DFT results

crystal & space group & case & functional & remark & result \\
\hline
TiMo2Se4S2 & P3m1 & electrons as charge carriers & r2SCAN with spin–orbit coupling & The undoped crystal's own electrons and holes change the coefficient by 10 μV/K or more up to 10²¹ per cm³ at 300 K, up to 10²¹ at 600 K and up to 10²¹ at 900 K, and the second set's often at heavier doping and lower temperature too. Those values, of which some even have their sign reversed, hang on the overlap, and on giving electrons and holes the same relaxation time. r2SCAN can close a real gap. HSE06 gives these bands a gap of 0.05 eV & Seebeck coefficient at 900 K (doping 1e+18 per cm³) 42 μV/K; Seebeck coefficient at 900 K (doping 1e+19 per cm³) 41 μV/K; Seebeck coefficient at 900 K (doping 1e+20 per cm³) 34 μV/K; Seebeck coefficient at 900 K (doping 1e+21 per cm³) -28 μV/K \\
TmNpO4 & R-3m & - & hybrid DFT (HSE06) & 4f levels left out & calculated least direct gap 2.87 eV \\
MnScAlS4 & Imma & - & DFT (r2SCAN) & - & elastic constant (C11) 141 GPa; elastic constant (C12) 48.3 GPa; elastic constant (C13) 66.5 GPa; elastic constant (C22) 148 GPa; elastic constant (C23) 64.0 GPa; elastic constant (C33) 122 GPa \\
Ba3Pt2Sn4 & C2/m & - & DFT (r2SCAN) & - & wavelength (dip in reflectance) 500 nm; reflectance (dip in reflectance) 37 % \\
ScPtAuIn & F-43m & - & DFT (r2SCAN) & - & nearest neighbours (Pt–In) 2.88 Å; nearest neighbours (Sc–Au) 2.88 Å; nearest neighbours (Sc–Pt) 2.88 Å \\
F-43m SiC(110) on a Fddd InOF(101) substrate & - & - & r2SCAN+rVV10 with HSE06 band edges & - & valence offset (film less substrate) 1.35 eV; conduction offset (film less substrate) 0.43 eV \\
Ga2OF4 & P-3c1 & - & DFT (r2SCAN) & - & shear modulus 59 GPa; Young's modulus 145 GPa \\
21H-SiC & - & - & DFT (r2SCAN) & - & largest shear thickness coupling k2 0.0 %; largest clamped film e31f 0.02 C/m²; largest harvesting figure 0.01 GPa \\